DFT results

According to GFN1-xTB (tight binding), wurtzite Si₀.₅Ge₀.₅ has a unit-cell volume of 92.63 Å³ and a number of atoms in the cell of 4.
At the SevenNet-0 (machine-learned potential) level, Pt₂CuAl₄ in No. 166 shows a volume of the unit cell (hexagonal axes, Z = 3) of 323.6 Å³ and a volume per atom of 15.41 Å³.
At the r2SCAN level, Sr₄Fe₆O₁₂Te in No. 217 shows a cell volume V (46 atoms) of 908.0 Å³.
At the HSE06 level, ScAgAl in No. 38 shows a volume of the unit cell (6 atoms) of 114.0 Å³.